Calculated properties

Compound  Symmetry  Method  Result
Na2MgSi2O6  R-3  MACE-MPA-0 (machine-learned potential)  volume of the conventional unit cell (hexagonal axes) 410.9 Å³; number of atoms in the cell 33
K2UNp2Te6  C2/m  r²SCAN+rVV10  unit cell volume 857.8 Å³; number of formula units Z 2